First-principles data

| Compound | Symmetry | Method | Elastic stiffness C46 [GPa] |
|---|---|---|---|
| monoclinic Sc6Si2Se3S | C2/m | r²SCAN | -8.9 |